When YCu4Al2 in I4/mmm, #139 is calculated with PET-OMat-S (machine-learned potential), the unit cell volume (14 atoms) is 209.9 Å³ and the volume per atom is 15.00 Å³.
When silicon(IV) oxide in I-4, #82 is calculated with Tersoff (force field), the unit cell volume is 401.6 Å³ and the number of atoms in the cell is 24.